{"formula": "Al4GaAs5", "sg": "Imm2", "xc": "DFT (PBEsol)", "unit cell volume [Å³]": 456.3, "number of formula units Z": 2}
{"formula": "RbYSe2", "sg": "R3m", "xc": "r2SCAN meta-GGA", "unit cell volume (hexagonal axes, 12 atoms) [Å³]": 370.6}
{"formula": "Au1 Br3 K1", "sg": "C2/m", "xc": "r2SCAN+rVV10", "cell volume V (Z = 4) [Å³]": 626.6}
{"formula": "Cr4 Ga1 Se8", "sg": "F-43m", "xc": "DFT (PBE)", "volume of the unit cell [Å³]": 1142, "number of formula units Z": 4, "volume per atom [Å³]": 21.96}
{"formula": "Sr4Bi2Se", "sg": "Pbam", "xc": "r2SCAN meta-GGA", "cell volume V [Å³]": 549.1, "number of formula units Z": 2, "volume per atom [Å³]": 39.22}
{"formula": "PtBi2 (platinum dibismuthide)", "sg": "P-3m1", "xc": "PET-MAD-S 1.6 (machine-learned potential)", "cell volume (Z = 1) [Å³]": 82.27, "volume per atom [Å³]": 27.42}
{"formula": "Mg1 Pd2 Zr1", "sg": "P6_3/mmc", "xc": "HSE03", "unit-cell volume [Å³]": 142.9, "number of formula units Z": 2}
{"formula": "BeSe (beryllium selenide)", "sg": "P2/m", "xc": "r2SCANh", "volume of the conventional unit cell (Z = 8) [Å³]": 262.4}
{"formula": "Si6 Ti1 V2", "sg": "C222", "xc": "PW91", "volume of the unit cell [Å³]": 240.1, "number of formula units Z": 2}
{"formula": "Ti2SnO6", "sg": "P-31m", "xc": "HSE06 hybrid DFT", "cell volume [Å³]": 96.03, "number of atoms in the cell": 9}
{"formula": "F6 Gd1 Rb3", "sg": "I4/m", "xc": "r2SCAN meta-GGA", "cell volume (20 atoms) [Å³]": 425.6, "volume per atom [Å³]": 21.28}
{"formula": "Al1 Cu1 Ni1 Zr1", "sg": "F-43m", "xc": "DFT (PBEsol)", "unit cell volume (16 atoms) [Å³]": 228.3}
{"formula": "Ba3 O7 Zr2", "sg": "I4/mmm", "xc": "r2SCAN meta-GGA", "volume of the conventional unit cell [Å³]": 386.4, "number of atoms in the cell": 24, "volume per atom [Å³]": 16.10}
{"formula": "Al1 Fe1 Ru2", "sg": "Fm-3m", "xc": "DFT (PBEsol)", "remark": "not the ground state", "cell volume [Å³]": 205.2, "number of atoms in the cell": 16}
{"formula": "C4H5ClN2O4", "sg": "P21/c", "xc": "CHGNet 0.3.0+D3(BJ) (machine-learned potential)", "volume of the unit cell (Z = 4) [Å³]": 639.9, "volume per atom [Å³]": 9.999}
{"formula": "Al4 Ba2 Ga3 In1 Sr2", "sg": "I4mm", "xc": "HSE06 hybrid DFT", "volume of the conventional unit cell [Å³]": 661.8, "number of formula units Z": 2}